Computed values

cadmium telluride (CdTe), In replacing Cd / HSE06 (remark: shallow levels aren't counted) / only stable defect charge: 1 e
zinc oxide (ZnO), Mg replacing Zn / HSE06 (remark: shallow levels aren't counted) / only stable defect charge: 0 e